Simulation summary

| Formula | Symmetry | Case | Theory | Remark | Formation energy with the Fermi level at midgap [eV] |
|---|---|---|---|---|---|
| CuSbS3 | R-3 | interstitial Cu, in the growth that favours it most | r2SCAN+rVV10 with HSE06 band edges | further charges may be stable | 0.04 |
| tetragonal ordered CaMgGe0.5Si0.5 | P4mm | Ni substituting for Mg (Ni_Mg), in the growth that favours it most | r2SCAN with HSE06 band edges | - | 1.35 |
| monoclinic ordered Ge0.3125Si0.6875 | Cm | B substituting for Ge (B_Ge), site 2a at 0.53 0 0.61, in the growth that favours it most | r2SCAN with HSE06 band edges | - | 0.62 |
| orthorhombic KBePO4 | Pna21 | Ba substituting for K (Ba_K), in the growth that favours it most | r2SCAN with HSE06 band edges | further charges may be stable | 0.18 |
| tetragonal ordered Cd0.5Zn0.5S | P-4m2 | Li substituting for Cd (Li_Cd), in the growth that favours it most | r2SCAN with HSE06 band edges | - | 0.12 |
| Sc6WO12 | R-3 | O vacancy, site 18f at 0.02 0.22 0.39, in the growth that favours it most | r2SCAN with HSE06 band edges | further charges may be stable | -0.23 |
| tetragonal BaSr2GaO4F | I4/mcm | F vacancy defect (Vac_F), in the growth that favours it most | r2SCAN with HSE06 band edges | - | 0.26 |
| BaHf(BO3)2 | R-3c | interstitial O, in the growth that favours it most | r2SCAN with HSE06 band edges | further charges may be stable | 0.53 |
| tetragonal Ti2Ni2AlBi | I-42d | Bi vacancy defect (Vac_Bi), in the growth that favours it most | r2SCAN with HSE06 band edges | - | 3.97 |
| cubic Mg2Sn | - | Li substituting for Mg (Li_Mg), in the growth that favours it most | r2SCAN with HSE06 band edges | - | 0.02 |
| orthorhombic TlHCO2 | Pnna | Cu interstitial (Cu_i), in the growth that favours it most | r2SCAN with HSE06 band edges | further charges may be stable | 1.52 |
| orthorhombic MgHg2S3 | Imm2 | Mg vacancy defect (Vac_Mg), in the growth that favours it most | r2SCAN+rVV10 with HSE06 band edges | - | 1.68 |
| tetragonal Nd10S19 | P42/n | As substituting for S (As_S), site 8g at 0.08 0.61 0.75, in the growth that favours it most | r2SCAN with HSE06 band edges | further charges may be stable | 0.80 |
| zircon-type YAsO4 | I41/amd | Cl substituting for O (Cl_O), in the growth that favours it most | r2SCAN with HSE06 band edges | further charges may be stable | 2.48 |
| Mg2ZnO3 | P-3m1 | Li on Zn's site, in the growth that favours it most | r2SCAN with HSE06 band edges | further charges may be stable | -0.66 |
| LiSi2N3 | Cmc21 | Mg on Li's site, in the growth that favours it most | r2SCAN with HSE06 band edges | - | 0.31 |
| orthorhombic Ir2S3 | Pbcn | Ir interstitial (Ir_i), in the growth that favours it most | r2SCAN with HSE06 band edges | - | 5.20 |
| α-BeCl2 | Ibam | Li substituting for Be (Li_Be), in the growth that favours it most | r2SCAN+rVV10 with HSE06 band edges | further charges may be stable | 0.18 |
| triclinic BaSi7P10 | P1 | As substituting for Si (As_Si), site 1a at 0.41 0.3 0.74, in the growth that favours it most | r2SCAN with HSE06 band edges | - | 0.92 |
| orthorhombic LaSi2P6 | Cmc21 | O substituting for P (O_P), site 8b at 0.21 0.12 0.04, in the growth that favours it most | r2SCAN with HSE06 band edges | - | 1.92 |
| skutterudite CoAs3 | Im-3 | Se on As's site, in the growth that favours it most | r2SCAN with HSE06 band edges | further charges may be stable | 0.79 |
| MgGeSb2 | I-42d | As on Ge's site, in the growth that favours it most | r2SCAN+rVV10 with HSE06 band edges | - | 1.44 |
| InAlN2 | Pmc21 | interstitial Al, in equilibrium with the phases into which the crystal would decompose | r2SCAN with HSE06 band edges | further charges may be stable | 4.04 |
| hexagonal Hf2N2Se | P63/mmc | Tb substituting for Hf (Tb_Hf), in the growth that favours it most | r2SCAN with HSE06 band edges | - | 0.73 |